Mn5Fe3 (Cmmm), (221) surface, ending in Mn5Fe3 over Mn5Fe3; r²SCAN; directionally averaged tensile surface stress: 0.2 N/m
tetragonal URuSb2 (#129), (100)-oriented surface, terminated by URuSb2 over URuSb2; r²SCAN; directionally averaged tensile surface stress: 1.1 N/m
AlB2-type MnB2, (10-10)-oriented surface, terminated by half a layer of Mn over B; r²SCAN; directionally averaged tensile surface stress: 2.5 N/m
orthorhombic Ba2SrPt (#52), (001)-oriented surface, terminated by half a layer of Sr over Pt; r²SCAN; directionally averaged tensile surface stress: 0.0 N/m
orthorhombic Sc5Sb4Te (#71), (001)-oriented surface, terminated by half a layer of ScTe over Sb; r2SCAN+rVV10; directionally averaged tensile surface stress: 0.8 N/m
orthorhombic Ca2ZnSi3 (#69), (001)-oriented surface, terminated by half a layer of Ca over 2 Si; r²SCAN; directionally averaged tensile surface stress: 0.6 N/m
orthorhombic Na2CuAs (#63), (100)-oriented surface, terminated by Na over CuAs; r²SCAN; directionally averaged tensile surface stress: 0.5 N/m
tetragonal Heusler Rh2MnSb, (001)-oriented surface, terminated by half a layer of MnSb over 2 Rh; r²SCAN; directionally averaged tensile surface stress: -0.2 N/m